Computed values

Within DFT (r2SCAN), Hf<sub>2</sub>Cu<sub>2</sub>Sn intermetallic (space group #127) is found to have a size of the Cu NMR quadrupolar coupling C<sub>Q</sub> of 27.3 MHz, a highest nuclear quadrupole resonance frequency of copper of 15.3 MHz, an electric field gradient V<sub>zz</sub> at Sn of 1.57 ×10²¹ V/m² and a quadrupole asymmetry parameter for tin of 0.00.
Within DFT (r2SCAN), BaPdAgGe<sub>2</sub> (barium palladium silver germanide) (space group #119) is found to have a size of the Pd NMR quadrupolar coupling C<sub>Q</sub> of 65.7 MHz, a highest nuclear quadrupole resonance frequency of palladium of 19.7 MHz, an electric field gradient V<sub>zz</sub> at Ag of 3.64 ×10²¹ V/m², a quadrupole asymmetry parameter for silver of 0.00, an electric field gradient V<sub>zz</sub> at Ge of 6.08 ×10²¹ V/m² and a quadrupole asymmetry parameter for germanium of 0.30.
Within DFT (r2SCAN), ScGa2Sn (space group P4/mmm) is found to have a size of the Ga NMR quadrupolar coupling C<sub>Q</sub> of 25.2 MHz, a highest nuclear quadrupole resonance frequency of gallium of 12.7 MHz, an electric field gradient V<sub>zz</sub> at Sn of 14.5 ×10²¹ V/m² and a quadrupole asymmetry parameter for tin of 0.00.
Mn<sub>2</sub>ZnAl intermetallic (space group #123) was studied in DFT (r2SCAN), where its size of the Zn NMR quadrupolar coupling C<sub>Q</sub> equals 10.5 MHz, its highest nuclear quadrupole resonance frequency of zinc equals 3.16 MHz, its electric field gradient V<sub>zz</sub> at Al equals 1.32 ×10²¹ V/m², its quadrupole asymmetry parameter for aluminum equals 0.54, its size of the Al NMR quadrupolar coupling C<sub>Q</sub> equals 4.67 MHz and its highest nuclear quadrupole resonance frequency of aluminum equals 1.33 MHz.
Within DFT (r2SCAN), CrGeOS (space group #8) is found to have a size of the Ge NMR quadrupolar coupling C<sub>Q</sub> of 77.0 MHz, a highest nuclear quadrupole resonance frequency of germanium of 12.5 MHz, an electric field gradient V<sub>zz</sub> at O of -7.38 ×10²¹ V/m², a quadrupole asymmetry parameter for oxygen of 0.66, a size of the O NMR quadrupolar coupling C<sub>Q</sub> of 4.57 MHz and a highest nuclear quadrupole resonance frequency of oxygen of 1.28 MHz.
Within r2SCAN+rVV10, tetragonal BiOI is found to have a size of the O NMR quadrupolar coupling C<sub>Q</sub> of 0.747 MHz, a highest nuclear quadrupole resonance frequency of oxygen of 0.224 MHz, an electric field gradient V<sub>zz</sub> at I of -1.83 ×10²¹ V/m², a quadrupole asymmetry parameter for iodine of 0.00, a size of the I NMR quadrupolar coupling C<sub>Q</sub> of 30.5 MHz and a highest nuclear quadrupole resonance frequency of iodine of 9.16 MHz.
TiCo2Ga5 (space group I4/mmm) was studied in DFT (r2SCAN), where its size of the Co NMR quadrupolar coupling C<sub>Q</sub> equals 6.10 MHz and its highest nuclear quadrupole resonance frequency of cobalt equals 1.31 MHz.
Pb<sub>4</sub>MgTiNb<sub>2</sub>O<sub>12</sub> (space group #25) was studied in DFT (r2SCAN), where its size of the Ti NMR quadrupolar coupling C<sub>Q</sub> equals 15.5 MHz and its highest nuclear quadrupole resonance frequency of titanium equals 3.25 MHz.
Sc<sub>3</sub>Pd<sub>2</sub>Al<sub>3</sub>Si (scandium palladium aluminum silicide) (space group #189) was studied in DFT (r2SCAN), where its size of the Pd NMR quadrupolar coupling C<sub>Q</sub> equals 157 MHz, its highest nuclear quadrupole resonance frequency of palladium equals 47.0 MHz, its electric field gradient V<sub>zz</sub> at Al equals -2.49 ×10²¹ V/m², its quadrupole asymmetry parameter for aluminum equals 0.67, its size of the Al NMR quadrupolar coupling C<sub>Q</sub> equals 8.83 MHz and its highest nuclear quadrupole resonance frequency of aluminum equals 2.47 MHz.
Within DFT (r2SCAN), CaZrCu<sub>4</sub>Al<sub>2</sub> intermetallic (space group #187) is found to have a size of the Zr NMR quadrupolar coupling C<sub>Q</sub> of 16.9 MHz, a highest nuclear quadrupole resonance frequency of zirconium of 5.07 MHz, an electric field gradient V<sub>zz</sub> at Al of 3.80 ×10²¹ V/m², a quadrupole asymmetry parameter for aluminum of 0.00, a size of the Al NMR quadrupolar coupling C<sub>Q</sub> of 13.5 MHz and a highest nuclear quadrupole resonance frequency of aluminum of 4.04 MHz.
Ca<sub>2</sub>MgAu<sub>4</sub>Si<sub>3</sub> (calcium magnesium gold silicide) (space group #115) was studied in DFT (r2SCAN), where its size of the Mg NMR quadrupolar coupling C<sub>Q</sub> equals 0.242 MHz and its highest nuclear quadrupole resonance frequency of magnesium equals 0.073 MHz.
Within r2SCAN+rVV10, Cs<sub>6</sub>PaO<sub>6</sub> (cesium protactinium oxide) (space group #148) is found to have a size of the O NMR quadrupolar coupling C<sub>Q</sub> of 1.94 MHz and a highest nuclear quadrupole resonance frequency of oxygen of 0.577 MHz.